Computed values

## bilayer with PtSTe on top of PtS<sub>2</sub>
r²SCAN+rVV10 with HSE06 band edges results
remark: this method failed a lab check: barrier for holes
hole barrier from PtS<sub>2</sub> into PtSTe: -1.65 eV

## WSeTe on WTeSe
r²SCAN+rVV10 with HSE06 band edges results
remark: this method failed a lab check: barrier for holes
hole barrier from WTeSe into WSeTe: -0.677 eV